Crystal  Symmetry  System  Functional  Result
Cu2MnAlTe4  I-42m  -  r²SCAN+rVV10  V_zz(Cu) -0.10 ×10²¹ V/m²; quadrupole asymmetry parameter for copper 0.00; absolute value of eQV_zz/h at the copper nucleus 0.513 MHz; maximum copper nuclear quadrupole resonance (NQR) frequency 0.256 MHz; V_zz(Mn) 0.66 ×10²¹ V/m²; quadrupole asymmetry parameter for manganese 0.00
NiAuSb4  P2_1/c  -  r²SCAN  mean Bader charge on nickel atoms -0.24 e; mean Bader charge on gold atoms -0.69 e; mean Bader charge on antimony atoms 0.23 e
CsTlY2S4  P-6m2  600 K  r²SCAN+rVV10  a-axis κ_ph within one 100 nm crystallite 1.4 W/m-K; lattice thermal conductivity along the b axis within a single 100 nm grain 1.4 W/m-K; c-axis lattice thermal conductivity of a single 100 nm grain 0.42 W/m-K
wolframite-type scandium orthotantalate  P2/c  -  r²SCAN with HSE06 band edges  p-type doping limit above the VBM 2.07 eV; n-type doping limit below the CBM 0.71 eV